DFT results

Task: estimate the r2SCAN result for MgCu5Zn2 (P4/mmm).
Answer: R at λ = 450 nm 40 %, R at λ = 550 nm 78 %, R at λ = 633 nm 92 % and R at λ = 650 nm 93 %

Task: estimate the r2SCAN+rVV10 result for CsK2Te2 (P21/m).
Answer: shortest Te–Te distance 3.04 Å, first-neighbor distance r(K–Te) 3.32 Å and first-neighbor distance r(Cs–Te) 3.78 Å

Q: What does r2SCAN+rVV10 give for SrTeSe2 (Pm)?
A: The elastic modulus c11 is 47.4 GPa, the elastic modulus c12 is 15.8 GPa, the elastic modulus c13 is 16.9 GPa, the elastic modulus c22 is 84.0 GPa, the elastic modulus c23 is 30.3 GPa and the elastic modulus c33 is 57.1 GPa.

Task: estimate the r2SCAN result for orthorhombic Mn₂AuGe₂ (#51).
Answer: formation energy from the elements -0.07 eV per atom

Q: What does r2SCAN+rVV10 give for monoclinic Cd₂Sn₂As₃P (#5) (300 K)?
A: The intragranular κ_lat along the a axis (grain size 100 nm) is 3.1 W m⁻¹ K⁻¹, the lattice thermal conductivity κ_L of an individual 100 nm crystallite along the b axis is 3.3 W m⁻¹ K⁻¹ and the lattice thermal conductivity κ_L of an individual 100 nm crystallite along the c axis is 3.1 W m⁻¹ K⁻¹.

Task: estimate the r2SCAN result for SrAl12O19 (P63/mmc).
Answer: average high-frequency dielectric constant ε_∞ 3.09

Task: estimate the r2SCAN result for trigonal CaMgPd₂Ga₂ (#164).
Answer: first-neighbor distance r(Pd–Ga) 2.53 Å, first-neighbor distance r(Mg–Pd) 2.81 Å and first-neighbor distance r(Ca–Ga) 3.23 Å

Q: What does r2SCAN give for orthorhombic Pd₂AuIn₂ (#36)?
A: The shear modulus G is 29.0 GPa, the elastic modulus (E) is 80.4 GPa, the Poisson's ratio ν is 0.39, the density is 11.7 g/cm³, the bulk modulus (K) is 118 GPa and the A^U is 0.68.

Task: estimate the r2SCAN+rVV10 result for monoclinic C₈H₈Br₂N₂O₃ (#9).
Answer: number of 2p electrons per nitrogen atom in filled states 2.7, VBM-referenced center of mass of the occupied N 2p partial DOS -4.62 eV, number of 4p electrons per bromine atom in filled states 5.0 and VBM-referenced center of mass of the occupied Br 4p partial DOS -1.55 eV

Task: estimate the r2SCAN+rVV10 result for AlGaAs₂(100) [zincblende (110)]/BeTe(110) (remark: not checked against measurements).
Answer: valence band discontinuity ΔE_v (positive if higher in AlGaAs₂) -0.01 eV and conduction band discontinuity ΔE_c (positive if higher in AlGaAs₂) -0.67 eV

Q: What does r2SCAN give for tetragonal Co₄Rh (#87)?
A: The perceptual lightness L* is 83, the a* is 0.00, the CIE 1976 b* coordinate is 1 and the chroma in the CIE L*a*b* colour space is 1.

Task: estimate the r2SCAN result for monoclinic La₈MgHf₄O₂₀ (#6).
Answer: number of 5d electrons per lanthanum atom in filled states 1.1, VBM-referenced center of mass of the occupied La 5d partial DOS -5.17 eV, number of 4f electrons per lanthanum atom in filled states 0.2, VBM-referenced center of mass of the occupied La 4f partial DOS -4.20 eV, number of 5d electrons per hafnium atom in filled states 1.8 and VBM-referenced center of mass of the occupied Hf 5d partial DOS -5.74 eV

Task: estimate the r2SCAN result for orthorhombic Sc₂MnNiGa₄ (#38).
Answer: number of 4s electrons per gallium atom in filled states 1.1, E_F-referenced center of mass of the occupied Ga 4s partial DOS -6.87 eV, number of 4p electrons per gallium atom in filled states 2.5 and E_F-referenced center of mass of the occupied Ga 4p partial DOS -3.17 eV

Q: What does r2SCAN+rVV10 give for a (100)-oriented orthorhombic Ba₄CaTeO₈ surface (#65) (remark: the crystal distorts in a learned potential)?
A: The surface semilocal ionization energy is 3.76 eV and the surface electron affinity at the semilocal level is 0.60 eV.

Task: estimate the r2SCAN result for amorphous Si55Ca27Zr18 oxide (remark: a learned potential made the glass).
Answer: DC dielectric constant 9.142

Q: What does rVV10 give for rhombohedral NbSe₂H (#160)?
A: The atomic volume is 17.4 Å³/atom.

Q: What does r2SCAN give for cubic Ho₃Cu₃Sb₄ (#220) (remark: 4f levels left out)?
A: The ΔE_hull is 0.0 meV/atom, the density is 9.05 g/cm³ and the DFT+SOC formation energy is -0.820 eV per atom.

Q: What does r2SCAN give for tetragonal pentatantalum trisilicide?
A: The TCR at 300 K is 0.37 % per K, the volume resistivity at 77 K is 12 μΩ cm, the electrical resistivity ρ at 300 K of a 8 nm wire oriented along the most favourable of the three axes is 79 μΩ cm, the current-weighted electron mean free path at 300 K is 4.5 nm, the Drude relaxation time at 300 K is 11 fs and the electronic contribution to the thermal conductivity at 300 K (Wiedemann–Franz law) is 9.9 W m⁻¹ K⁻¹.

Q: What does r2SCAN+rVV10 give for monoclinic GeSiB₂₃As₂₃ (#8)?
A: The formation energy from the elements is -0.09 eV per atom.

Q: What does r2SCAN+rVV10 give for monoclinic CoNbTe₂ (#14)?
A: The abs(m_spin) on Co (SOC) is 1.22 Bohr magnetons.

Task: estimate the r2SCAN result for tetragonal bismuth oxysulfide (#139).
Answer: EPC constant λ at an n-type doping level of 0.1 electrons/atom (r2SCAN) 0.66, logarithmic average phonon frequency ω_log at a doping of 0.1 electrons per atom in r2SCAN 16.1 meV, superconducting T_c from an anisotropic r2SCAN calculation with 0.1 extra electrons/atom 5.2 K and r2SCAN-calculated critical temperature for superconductivity at an electron doping level of 0.1 per atom 5.0 K

Task: estimate the vdW-DF2 result for a (100)-oriented tetragonal Ni₄Au₃ surface (#139) (t_film = 6.9 Å).
Answer: workfunction 4.71 eV

Q: What does r2SCAN give for tetragonal CsInGe (#129)?
A: The number of 4s electrons per germanium atom in filled states is 1.5, the E_F-referenced center of mass of the occupied Ge 4s partial DOS is -7.54 eV, the number of 4p electrons per germanium atom in filled states is 3.2 and the E_F-referenced center of mass of the occupied Ge 4p partial DOS is -1.93 eV.

Q: What does r2SCAN+rVV10 give for Na3Pu2SbTe6 (C2/m)?
A: The electron density-of-states effective mass is 6.4 m_0, the effective density of states in the conduction band at 300 K is 4.1e+20 per cm³, the separation between the lowest conduction band and the next one of the same spin is 0.00 eV, the exchange splitting between the conduction band minima of the two spin channels is 0.00 eV, the valence-band hole effective mass is 34 m_0 and the valence-band density-of-states effective mass is 13 m_0.

Q: What does r2SCAN give for trigonal CoRh₂ (#164)?
A: The atomic volume is 13.0 Å³/atom.

Task: estimate the r2SCAN result for orthorhombic Ti₃HfMn₄ (#69) (at the lattice parameters of Ti₃TaMn₄) (remark: doubtful: the average over energy may be far from the value at the Fermi level itself, and can even change the other way).
Answer: electronic density of states near the Fermi level (within about 0.4 eV) 1.268 states/eV per atom

Task: estimate the r2SCAN with spin–orbit coupling result for electron carriers in orthorhombic CuCoPtS₄ (#74) (remark: The undoped crystal's own electrons and holes change the coefficient by 10 μV/K or more up to 10¹⁸ per cm³ at 600 K and up to 10¹⁹ at 900 K, and the second set's often at heavier doping and lower temperature too. Those values hang on the gap, and on giving electrons and holes the same relaxation time. r2SCAN usually makes a gap too narrow. HSE06 gives these bands a gap of 1.16 eV).
Answer: (S²σ/τ)_max at T = 300 K subject to abs(S) ≥ 100 μV/K 24 ×10¹⁰ W/(m K² s)

Q: What does HSE06 give for monoclinic V₃O₅F (#6)?
A: The computed energy band gap is 0.90 eV.

Q: What does r2SCAN give for monoclinic Sc₆As₅S (#12)?
A: The elastic modulus c11 is 177 GPa, the elastic modulus c12 is 46.9 GPa, the elastic modulus c13 is 57.8 GPa, the elastic modulus c22 is 177 GPa, the elastic modulus c23 is 58.3 GPa and the elastic modulus c33 is 165 GPa.

Task: estimate the LDA result for trigonal Ge₃Ga₃Sb₃Se₂S (#157) (remark: doubtful: it relaxed to a cell whose proportions differ from the given one's by over 8%).
Answer: atomic volume 25.2 Å³/atom

Q: What does LDA give for MnCo2Al (Fm-3m)?
A: The electronic density of states near the Fermi level (within about 0.4 eV) is 0.768 states/eV per atom, the spin polarization ratio near the Fermi energy is 71.36 % and the highest spin magnetic moment among all atomic sites is 2.516 Bohr magnetons.

Task: estimate the r2SCAN result for orthorhombic Mg₄(CN₂)N₂ (#62).
Answer: m_e* 0.45 m_0